DFT results

With r2SCAN+rVV10, we obtain for a hexagonal Hf (10$\bar{1}$0)/tetragonal BaAl$_2$Te$_4$ (100) stack a minimum atom–atom distance between film and substrate of 2.77 Å and an interfacial dipole shift of 0.05 eV.

Calculations on a cubic Au (100)/tetragonal NbP (001) stack, coincidence cell 2 with r2SCAN+rVV10 yield a minimum atom–atom distance between film and substrate of 2.67 Å.

Calculations on a tetragonal CuAl$_2$ (110)/cubic Li$_2$O (111) stack with r2SCAN+rVV10 yield a minimum atom–atom distance between film and substrate of 1.81 Å and an interfacial dipole shift of 2.20 eV.

With r2SCAN+rVV10, we obtain for a cubic PrH$_2$ (111)/rhombohedral Ag$_3$AsS$_3$ (11$\bar{2}$0) stack a minimum atom–atom distance between film and substrate of 2.76 Å and an interfacial dipole shift of -1.69 eV.

With r2SCAN+rVV10, we obtain for a rhombohedral LaAlO$_3$ (10$\bar{1}$1)/tetragonal GeO$_2$ (101) stack a minimum atom–atom distance between film and substrate of 1.89 Å.

With r2SCAN+rVV10, we obtain for a tetragonal ZrSiS (001)/orthorhombic CdP$_2$ (100) stack a minimum atom–atom distance between film and substrate of 2.83 Å and an interfacial dipole shift of 0.16 eV.

Calculations on I-42d ZnGeP2(100) on F-43m CuCl(100), fit 2 with r2SCAN+rVV10 yield a d$_{min}$ across the interface of 2.16 Å.

With r2SCAN+rVV10, we obtain for a hexagonal Ho (10$\bar{1}$1)/orthorhombic AgCd$_2$GaS$_4$ (100) stack a minimum atom–atom distance between film and substrate of 2.63 Å and an interfacial dipole shift of -1.13 eV.

Calculations on a cubic Au (111)/cubic TaRuSb (110) stack with r2SCAN+rVV10 yield a minimum atom–atom distance between film and substrate of 2.65 Å and an interfacial dipole shift of 1.07 eV.

With r2SCAN+rVV10, we obtain for Fm-3m HfN(100) on C2/c ZrMo2O8(001) a minimum atom–atom distance between film and substrate of 1.99 Å and an interfacial dipole shift of -2.98 eV.

With r2SCAN+rVV10, we obtain for a rhombohedral NaInS$_2$ (10$\bar{1}$1)/cubic Si (111) stack, coincidence cell 3 a minimum atom–atom distance between film and substrate of 2.16 Å.

Calculations on a trigonal HfTe$_2$ (0001)/rhombohedral Al$_2$O$_3$ (0001) stack with r2SCAN+rVV10 yield a minimum atom–atom distance between film and substrate of 3.13 Å and an interfacial dipole shift of -0.531 eV.

With r2SCAN+rVV10, we obtain for a cubic YRh$_2$ (111)/orthorhombic TcP$_3$ (100) stack a minimum atom–atom distance between film and substrate of 2.39 Å and an interfacial dipole shift of -1.28 eV.

Calculations on a cubic HoTl (110)/monoclinic HfZrO$_4$ (001) [ferroelectric hafnia (100)] stack, coincidence cell 4 with r2SCAN+rVV10 yield a minimum atom–atom distance between film and substrate of 2.10 Å and an interfacial dipole shift of -0.326 eV.

With r2SCAN+rVV10, we obtain for a cubic ZrN (100)/hexagonal InGaO$_3$ (10$\bar{1}$2) stack a minimum atom–atom distance between film and substrate of 2.04 Å and an interfacial dipole shift of -2.99 eV.

With r2SCAN+rVV10, we obtain for a cubic TiN (100)/cubic SrO (100) stack a minimum atom–atom distance between film and substrate of 1.87 Å and an interfacial dipole shift of 1.55 eV.

Calculations on P-4m2 AlInAs2(001) [zincblende (100)] on I-42d ZnSnP2(100), fit 3 with r2SCAN+rVV10 yield a d$_{min}$ across the interface of 2.37 Å.

Calculations on Cmcm BaZnOS(010) on Fd-3m Si(111), fit 2 with r2SCAN+rVV10 yield a minimum atom–atom distance between film and substrate of 2.24 Å.

Calculations on P-62m TaN(11-20) on F-43m AlSb(110), fit 2 with r2SCAN+rVV10 yield a minimum atom–atom distance between film and substrate of 1.87 Å.

With r2SCAN+rVV10, we obtain for an orthorhombic Cr$_3$C$_2$ (001)/cubic ZnAl$_2$O$_4$ (110) stack a minimum atom–atom distance between film and substrate of 1.99 Å and an interfacial dipole shift of -0.104 eV.

With r2SCAN+rVV10, we obtain for a tetragonal HfSiS (001)/tetragonal Rb$_2$HgO$_2$ (001) stack a minimum atom–atom distance between film and substrate of 3.36 Å and an interfacial dipole shift of 1.95 eV.

Calculations on Pm-3n Nb3Sn(100) on Fm-3m KF(100) with r2SCAN+rVV10 yield a minimum atom–atom distance between film and substrate of 2.17 Å and an interfacial dipole shift of 2.49 eV.

Calculations on a tetragonal In (001)/cubic RbBr (100) stack, coincidence cell 2 with r2SCAN+rVV10 yield a minimum atom–atom distance between film and substrate of 3.45 Å and an interfacial dipole shift of 0.713 eV.

With r2SCAN+rVV10, we obtain for a tetragonal TiAl (101)/monoclinic LaTaO$_4$ (001) stack a minimum atom–atom distance between film and substrate of 1.89 Å and an interfacial dipole shift of 1.53 eV.

With r2SCAN+rVV10, we obtain for P-3m1 HfTe2(0001) on P4/nmm Bi2OS2(001) a minimum atom–atom distance between film and substrate of 3.70 Å and an interfacial dipole shift of -0.04 eV.

With r2SCAN+rVV10, we obtain for a cubic YZn (100)/orthorhombic Sr$_3$Sn$_2$O$_7$ (100) stack a minimum atom–atom distance between film and substrate of 2.16 Å and an interfacial dipole shift of 2.21 eV.

Calculations on a monoclinic Ni$_3$Sn$_4$ (100)/cubic CaS (100) stack, coincidence cell 2 with r2SCAN+rVV10 yield a minimum atom–atom distance between film and substrate of 2.18 Å and an interfacial dipole shift of 1.09 eV.

With r2SCAN+rVV10, we obtain for Fd-3m LaNi2(100) on Cmcm Gd3NbO7(010) a minimum atom–atom distance between film and substrate of 2.26 Å and an interfacial dipole shift of -0.71 eV.

With r2SCAN+rVV10, we obtain for a tetragonal FeF$_2$ (001)/cubic Si (111) stack a minimum atom–atom distance between film and substrate of 1.64 Å.

Calculations on P-421c Pd4Se(001) on I23 Bi12GeO20(100) with r2SCAN+rVV10 yield a minimum atom–atom distance between film and substrate of 2.07 Å.

Calculations on a cubic SrHg (110)/monoclinic Cu$_2$SnS$_3$ (010) stack with r2SCAN+rVV10 yield a minimum atom–atom distance between film and substrate of 2.90 Å and an interfacial dipole shift of -1.71 eV.

With r2SCAN+rVV10, we obtain for P63/mmc CaIn2P2(0001) on Fd-3m Ge(111) a minimum atom–atom distance between film and substrate of 2.62 Å.